Compound	Symmetry	Case	Theory	Remark	Result
rhombohedral Ge7SSe5Te	R3m, rhombohedral	-	PBEsol	-	elastic-constant Debye temperature TD 281.6 K
tetragonal Ti3Mn2Co	P4/mmm, tetragonal	-	r2SCAN + SOC	-	orbital contribution to the Co magnetic moment with spins oriented along the c axis 0.028 Bohr magnetons
hexagonal Hf2Ta3Ru	P63/mmc, hexagonal	-	r2SCAN	-	optical dielectric constant (real part, 633 nm) -4.6; imaginary part of the relative permittivity at 633 nm 34
tetragonal CoAg5	P4/mmm, tetragonal	-	MACE-MPA-0 (machine-learned potential)	-	lowest optical phonon frequency at Γ (imaginary shown as negative) 51.22 cm^-1
hexagonal PtCu15	P-6m2, hexagonal	-	EAM (force field)	-	elastic constant C44 31.85 GPa; Poisson's ratio νH in the Hill approximation 0.328; polycrystalline longitudinal sound velocity 4.283 km/s; transverse sound velocity vt of the polycrystalline aggregate 2.167 km/s; elastic-constant Debye temperature TD 316.9 K
tetragonal EuOsSi	P4/nmm, tetragonal	-	r2SCAN	-	magnetic moment 2.36 μB/atom
stannite CZGS	I-42m, tetragonal	Rh-on-Cu substitution (Rh_Cu), 1 of 8 replaced	LDA	doubtful: the moment doesn't fit the electron count, so bands are partly filled on this k-mesh	net magnetic moment of the simulation cell (spin only) 0.668 Bohr magnetons; highest spin moment of any atom 0.364 Bohr magnetons
rhombohedral Cs2BaV2O7	R-3m, rhombohedral	-	r2SCAN	-	electron density-of-states effective mass 5.8 m0; NC (300 K) 3.5e+20 cm⁻³; energy separation to the next conduction band 0.00 eV; mh 9.0 m0; m*_DOS,h 9.4 m0; effective valence band density of states (300 K) 7.2e+20 cm⁻³